With r2SCAN meta-GGA, we obtain for Ba2PtAgZn (P21/m, no. 11) a field gradient Vzz (Ag) of 6.57 ×10²¹ V/m², a field gradient Vzz (Zn) of -4.81 ×10²¹ V/m², a field gradient's asymmetry (Zn) of 0.73, a quadrupole coupling size (Zn) of 14.2 MHz and a highest NQR line (Zn) of 3.93 MHz.